Ti6C4P (Cmcm)
functional: r²SCAN
zz component of the P electric-field-gradient tensor in its principal axis system: -2.38 ×10²¹ V/m²
asymmetry parameter of the electric field gradient at P: 0.83

Sc2InPuO8 (No. 65)
functional: r2SCAN+U
zz component of the Sc electric-field-gradient tensor in its principal axis system: -2.62 ×10²¹ V/m²
asymmetry parameter of the electric field gradient at Sc: 0.17
magnitude of the Sc quadrupole coupling constant: 13.9 MHz
highest ν_NQR(Sc): 2.97 MHz
zz component of the In electric-field-gradient tensor in its principal axis system: -17.7 ×10²¹ V/m²
asymmetry parameter of the electric field gradient at In: 0.55

SrCaU2O8 (No. 166)
functional: r²SCAN
zz component of the Sr electric-field-gradient tensor in its principal axis system: -2.17 ×10²¹ V/m²
asymmetry parameter of the electric field gradient at Sr: 0.00
magnitude of the Sr quadrupole coupling constant: 16.0 MHz
highest ν_NQR(Sr): 2.66 MHz
zz component of the Ca electric-field-gradient tensor in its principal axis system: -1.41 ×10²¹ V/m²
asymmetry parameter of the electric field gradient at Ca: 0.00

Pb2YSbO6 (No. 15)
functional: r²SCAN
zz component of the Pb electric-field-gradient tensor in its principal axis system: -15.6 ×10²¹ V/m²
asymmetry parameter of the electric field gradient at Pb: 0.22
zz component of the Y electric-field-gradient tensor in its principal axis system: -2.80 ×10²¹ V/m²
asymmetry parameter of the electric field gradient at Y: 0.98
zz component of the Sb electric-field-gradient tensor in its principal axis system: 3.48 ×10²¹ V/m²
asymmetry parameter of the electric field gradient at Sb: 0.27

Ru3Al2Sn (No. 123)
functional: r²SCAN
zz component of the Al electric-field-gradient tensor in its principal axis system: 0.12 ×10²¹ V/m²
asymmetry parameter of the electric field gradient at Al: 0.00
magnitude of the Al quadrupole coupling constant: 0.436 MHz
highest ν_NQR(Al): 0.131 MHz
zz component of the Sn electric-field-gradient tensor in its principal axis system: -1.97 ×10²¹ V/m²
asymmetry parameter of the electric field gradient at Sn: 0.00

La3Ni2Pd2Ge4 (No. 71)
functional: r²SCAN
zz component of the Ni electric-field-gradient tensor in its principal axis system: -0.27 ×10²¹ V/m²
asymmetry parameter of the electric field gradient at Ni: 0.33
magnitude of the Ni quadrupole coupling constant: 1.05 MHz
highest ν_NQR(Ni): 0.532 MHz
zz component of the Pd electric-field-gradient tensor in its principal axis system: 17.7 ×10²¹ V/m²
asymmetry parameter of the electric field gradient at Pd: 0.20

Ag4SbS5 (I4/m)
functional: r²SCAN
zz component of the Ag electric-field-gradient tensor in its principal axis system: 2.66 ×10²¹ V/m²
asymmetry parameter of the electric field gradient at Ag: 0.21
zz component of the Sb electric-field-gradient tensor in its principal axis system: 12.6 ×10²¹ V/m²
asymmetry parameter of the electric field gradient at Sb: 0.00
magnitude of the Sb quadrupole coupling constant: 165 MHz
highest ν_NQR(Sb): 49.5 MHz

Li4MnTi3S8 (No. 166)
functional: r²SCAN
zz component of the Mn electric-field-gradient tensor in its principal axis system: 0.42 ×10²¹ V/m²
asymmetry parameter of the electric field gradient at Mn: 0.00
magnitude of the Mn quadrupole coupling constant: 3.34 MHz
highest ν_NQR(Mn): 1.00 MHz
zz component of the Ti electric-field-gradient tensor in its principal axis system: -1.20 ×10²¹ V/m²
asymmetry parameter of the electric field gradient at Ti: 0.45